Ni5O8 (space group R-3m, #166), temperature: 300
functional: r2SCAN+U
Γ_4ph/Γ_total of heat-carrying phonons at room temperature (r2SCAN+U, BTE): 2.9 %
Λ50 (r2SCAN+U phonon BTE, 300 K): 78.3 nm